TiNb2TaC4 (space group Pmm2) | DFT-PBEsol | density of states N(E) averaged over approximately EF ± 0.2 eV: 0.340 states/eV per atom | polycrystalline shear modulus in the Voigt-Reuss-Hill approximation: 226.3 GPa | Young's modulus (Voigt–Reuss–Hill average): 547.5 GPa | νH: 0.210 | longitudinal wave velocity of the polycrystalline aggregate: 8.299 km/s | transverse sound velocity vt of the polycrystalline aggregate: 5.030 km/s